crystal  space group  case  theory  result
Li4Si3(BF4)4F12  R3  -  r2SCAN meta-GGA  net magnetic moment μ 0.0 μ_B/atom
orthorhombic FeNi14Ru  Amm2  -  HSE06 hybrid DFT  theoretical E_gap 0.0 eV
NaSH  P21/m  -  r2SCAN meta-GGA  root-mean-square displacement of Na along one axis at 298 K 0.175 angstrom; root-mean-square displacement of H along one axis at 298 K 0.252 angstrom; root-mean-square displacement of S along one axis at 298 K 0.149 angstrom
GdTa3O9  C2/m  (100) surface, ending in 2 Ta over O  r2SCAN meta-GGA  directionally averaged tensile surface stress 0.3 N/m
orthorhombic PdPt3Zn7  Cmcm  -  r2SCAN meta-GGA  unscreened Drude plasma frequency ħω_p 5.03 eV; smallest principal Drude plasma energy ħω_p 4.73 eV; lowest plasmon frequency 12.19 eV; LSPR quality factor −ε′/ε″ (λ = 633 nm) 0.60; solar absorptance at zero transmittance 34 %; visible light transmission (VLT) through a 10 nm film 36 %
tetragonal Zr4Ni4GaGe2As  I-42m  -  r2SCAN meta-GGA  K0 147 GPa
trigonal NaMgNiIO6  P312  -  r2SCAN meta-GGA  separation of the two highest valence bands in the VBM spin channel 0.00 eV
tetragonal Ba2AgIn3Ga4  P-4m2  -  r2SCAN meta-GGA  width of the photon-energy range with hyperbolic dispersion 0.00 eV; interband ε2 averaged over 800–2500 nm 30